Calculated properties

With r2SCAN+rVV10, we obtain for Na3AgCu2O6 in #47 a net magnetic moment of 0.00 μB per formula unit.
Calculations on La5Ti2O12 in #12 with r²SCAN yield a net magnetic moment of 1.00 μB per formula unit.
With GGA-PBEsol, we obtain for NaMgNdHg in F-43m (remark: not the ground state) a net magnetic moment of 4.12 μB per formula unit.
With r²SCAN, we obtain for CrMnCo4Al2 in R-3m (remark: another spin order may be lower) a net magnetic moment of 7.03 μB per formula unit.
With MVS, we obtain for UAsSe in #129 a net magnetic moment of 2.74 μB per formula unit.
Calculations on AgAlTe2 (silver aluminum telluride) in #122 with HSE06+D3 yield a net magnetic moment of 0.00 μB per formula unit.
Calculations on Y7Pd2Au in #36 with BEEF-vdW yield a net magnetic moment of 2.76 μB per formula unit.
Calculations on SrV2O4 in #20 with r2SCAN+U yield a net magnetic moment of 0.00 μB per formula unit.
With r²SCAN, we obtain for CuRuO3 in Cmmm a net magnetic moment of 0.00 μB per formula unit.
Calculations on LaGdNi4In2 in #25 with r²SCAN yield a net magnetic moment of 7.14 μB per formula unit.
With r2SCAN+rVV10, we obtain for Ca2Zn2P2Te in #166 a net magnetic moment of 0.00 μB per formula unit.
With HSE06, we obtain for La5Bi2Th3SbO8Te in #99 a net magnetic moment of 0.00 μB per formula unit.